DFT results

Q: What does r2SCAN+U give for MnGeBO₅ (Pnma)?
A: The net moment is 0.00 μB/formula unit.

Task: estimate the DFT (r2SCAN) result for RuIr₃ (I4/mmm).
Answer: magnetic moment 0.00 μB per formula unit

Q: What does r2SCAN+rVV10 give for ScBe₂CN (P3m1)?
A: The net magnetisation per formula unit is 0.00 μ_B.

Q: What does mBJ give for MnPdO₄ (C2/m) (remark: other calculations of this phase find no net moment)?
A: The magnetic moment per formula unit is 3.0 μB.

Task: estimate the DFT-PBEsol result for Ti₄S₃O₃ (C2) (remark: another spin order may be lower).
Answer: total spin moment 0.58 μB/formula unit

Q: What does DFT (r2SCAN) give for NaLiScO₂F (P3m1)?
A: The total spin moment is 0.00 μB/formula unit.

Task: estimate the r2SCAN+rVV10 result for NbRuWTe₆ (Pmn2₁).
Answer: total magnetic moment 0.00 μB per formula unit

Task: estimate the DFT (r2SCAN) result for Cr₆C₃N (R3).
Answer: magnetic moment per formula unit 3.04 μB